{"formula": "Li2ZrGeN2O2", "sg": "Pmm2", "xc": "r²SCAN+D3(BJ)", "unit cell volume [Å³]": 78.92, "number of formula units Z": 1}
{"formula": "MgTe", "sg": "P4/nmm", "xc": "r²SCAN+rVV10", "unit cell volume (4 atoms) [Å³]": 125.7}
{"formula": "Rb3NaCu2F9", "sg": "P-3m1", "xc": "r2SCAN", "unit cell volume (15 atoms) [Å³]": 211.8, "volume per atom [Å³]": 14.12}
{"formula": "ordered Hf₀.₇₅Zr₀.₂₅N", "sg": "Pm3̄m", "xc": "PBEsol", "unit cell volume [Å³]": 91.53, "number of atoms in the cell": 8}
{"formula": "Ni-Sn compound Ni₃Sn₄", "sg": "C2/m", "xc": "BLYP", "unit cell volume (14 atoms) [Å³]": 275.9}
{"formula": "Ba3Nb5O10", "sg": "I4mm", "xc": "r2SCAN", "unit cell volume [Å³]": 516.6, "number of atoms in the cell": 36}
{"formula": "Mg-La-Au-Ag compound Mg₄La₂AuAg", "sg": "Amm2", "xc": "r2SCAN", "unit cell volume (Z = 6) [Å³]": 1196, "volume per atom [Å³]": 24.91}
{"formula": "Co4Ga", "sg": "R-3m", "xc": "r2SCAN", "unit cell volume (hexagonal axes, Z = 6) [Å³]": 342.0}
{"formula": "strontium cobalt manganese nitride SrCoMnN₂", "sg": "P2/c", "xc": "r2SCAN", "unit cell volume (Z = 2) [Å³]": 134.9}
{"formula": "cadmium indium tin phosphide CdIn₂SnP₄", "sg": "I4̄2m", "xc": "PBEsol", "unit cell volume (Z = 2) [Å³]": 404.0, "volume per atom [Å³]": 25.25}
{"formula": "Al₂B₂PN₃", "sg": "Fmm2", "xc": "PBEsol", "unit cell volume [Å³]": 313.1, "number of atoms in the cell": 32}
{"formula": "NaSn3", "sg": "Pm-3m", "xc": "revTPSS", "unit cell volume [Å³]": 102.8, "number of atoms in the cell": 4}